First-principles data

We ran r2SCAN+rVV10, Reuss's bound at 300 K on Tl7Bi5 (Cm) and found that its Reuss bulk modulus at 300 K by r2SCAN with dispersion forces is 27.3 GPa.